Crystal & Space group & Case & Method & Result \\
\hline
Nb12O29 & C2/m & - & DFT (r2SCAN) & calculated band gap 0.00 eV \\
TlGaMo$_2$O$_8$ & P$\bar{3}$m1, no. 164 & - & DFT (r2SCAN) & electrons per atom (filled shells, Ga 4p) 0.7; band centre from the valence band top (filled shells, Ga 4p) -4.33 eV; electrons per atom (filled shells, Mo 4d) 3.4; band centre from the valence band top (filled shells, Mo 4d) -3.56 eV; electrons per atom (filled shells, O 2p) 4.8; band centre from the valence band top (filled shells, O 2p) -1.91 eV \\
Ni$_2$Cu$_5$Ga & Pbam, no. 55 & - & DFT (r2SCAN) & states at the Fermi level 0.27 per eV per atom \\
Pt8Ni2ZnHg & I4/mmm & - & HISS & calculated band gap 0.00 eV \\
Co(H2SeO3)2Cl2·2H2O & P21/c & - & r2SCAN+U+rVV10 & nearest neighbours (H–O) 0.98 Å; nearest neighbours (Se–O) 1.67 Å; nearest neighbours (Co–O) 2.06 Å; nearest neighbours (H–Cl) 2.17 Å \\
Ru$_3$Al$_2$Si$_3$ & P$\bar{1}$, no. 2 & Ru-on-Al antisite defect, Wyckoff position 2i (0.05, 0.64, 0.27), at the chemical potential limit that most favours the defect & r2SCAN with HSE06 band edges & formation energy with Fermi level at valence band top (charge +1) 3.12 eV; formation energy with Fermi level at valence band top (charge 0) 2.59 eV; formation energy with Fermi level at valence band top (charge -1) 2.74 eV; formation energy with Fermi level at valence band top (charge -2) 2.91 eV; formation energy with Fermi level at valence band top (charge -3) 3.44 eV \\
Pd$_6$Ga$_2$P & P$\bar{6}$2m, no. 189 & - & DFT (r2SCAN) & field gradient Vzz (Ga) 5.71 ×10²¹ V/m²; field gradient's asymmetry (Ga) 0.00; quadrupole coupling size (Ga) 23.6 MHz; highest NQR line (Ga) 11.8 MHz; field gradient Vzz (P) -0.52 ×10²¹ V/m²; field gradient's asymmetry (P) 0.00 \\
C$_{12}$H$_{19}$BiCl$_2$N$_2$ & P$\bar{1}$, no. 2 & - & r2SCAN+rVV10 & electron mass (at 16° from [11−1]) 2.1 m_e; electron mass (at 17° from a) 5.4 m_e; electron mass (at 10° from [011]) 21 m_e \\